First-principles data

| crystal | symmetry | case | functional | remark | result |
|---|---|---|---|---|---|
| BiInTe2 | #160 | Sn_In, in the growth regime where the defect forms most readily | r2SCAN+rVV10 with HSE06 band edges | The perfect crystal gains by a distortion that a defect or a carrier set off in another calculation, so it is probably unstable at 0 K, and these numbers are for the undistorted form | E_form (E_F at midgap) 0.14 eV |
| Cu2CdSiS4 | Pmn21 | - | r2SCAN + spin-orbit coupling | - | S (undoped, τ ∝ 1/DOS, 900 K) -792 uV/K |
| YIrPO | #129 | - | DFT-r2SCAN | - | plasma frequency 3.66 eV; rms band velocity at the Fermi level 6.05 ×10⁵ m/s; product of resistivity and mean free path 22.5 ×10⁻¹⁶ Ω m²; minimum plasma energy ħω_p 0.65 eV; maximum plasma frequency 4.46 eV; best-axis ρλ 15.2 ×10⁻¹⁶ Ω m² |
| NiPdNbTe3 | #11 | - | r2SCAN+rVV10 | - | nearest-neighbour Ni–Te distance 2.51 Å; nearest-neighbour Pd–Te distance 2.67 Å; nearest-neighbour Nb–Te distance 2.71 Å |
| beta-niobium(V) oxynitride | - | - | DFT-r2SCAN | - | electron effective mass at 32° from the normal to the bc plane 1.1 m₀; b-axis electron effective mass 1.5 m₀; effective electron mass at 32° to the c direction 1.6 m₀ |
| SrCd6ZnAg3 | #38 | - | DFT-HSE06 | - | calculated E_gap 0.00 eV |
| TiAu2 | #139 | - | DFT-r2SCAN | - | net spin moment 0.00 μB/atom |
| Ge3TeSe2 | #36 | - | r2SCAN+rVV10 shifted to the HSE06 gap | - | n (E ∥ a, λ = 589 nm) 3.40; b-axis refractive index at 589 nm 3.23; real part of the refractive index for E ∥ c at 589 nm 7.98 |
| GaV4Te4Se4 | #216 | - | DFT-r2SCAN | - | effective density of states in the valence band at 300 K 1.9e+20 cm^-3; energy separation to the next valence band of the same spin 0.82 eV; magnitude of the VBM offset between spin channels 0.59 eV |
| CaAsP | #6 | at T = 300 K | DFT-r2SCAN | - | median mean free path Λ of thermal energy carriers 23 nm; thermal-conductivity-weighted median phonon group velocity 2.6 km/s; thermal-conductivity-weighted median phonon lifetime 7.6 ps |
| L10 NiPt | #123 | at T = 600 K | DFT-r2SCAN | metallic, and in good metals electrons carry most of the heat; by PBEsol, their part is 170 W/(m K) at 300 K; the lattice part leaves out scattering by electrons, so may be too high | lattice thermal conductivity along the a axis 3.4 W/mK; b-axis lattice thermal conductivity 3.4 W/mK; c-axis lattice thermal conductivity 2.4 W/mK |
| La2MgRuO6 | R-3 | - | DFT-r2SCAN | - | average ruthenium spin moment with its induced spin polarisation included 2 μB |
| C4H12F4O2S2Sn2 | #2 | at 4.5 GPa | HSE06+BSE | - | binding energy E_b of the lowest-energy direct exciton 1.056 eV; lowest dipole-allowed exciton energy 4.000 eV; refractive index n at 589 nm with electron-hole interaction 2.039 |
| InSnSbSe | #160 | - | r2SCAN + spin-orbit coupling | The undoped crystal's own electrons and holes change the coefficient by 10 μV/K or more up to 10²⁰ per cm³ at 300 K, up to 10²⁰ at 600 K and up to 10²¹ at 900 K, and the second set's often at heavier doping and lower temperature too. Those values hang on the overlap, and on giving electrons and holes the same relaxation time. r2SCAN can close a real gap. HSE06 gives these bands no gap | intrinsic carrier conc. (T = 300 K) 7.5e+19 cm^-3; intrinsic carrier conc. (T = 600 K) 8.7e+19 cm^-3; intrinsic carrier conc. (T = 900 K) 1.1e+20 cm^-3 |
| FeNi5Al6 | #65 | - | DFT-r2SCAN | - | EFG V_zz (Fe) -0.34 ×10²¹ V/m²; EFG asymmetry parameter η at the Fe site 0.29 |
| Bi2TeSe6 | #5 | - | r2SCAN+rVV10 | - | volume per atom 28.2 Å³/atom |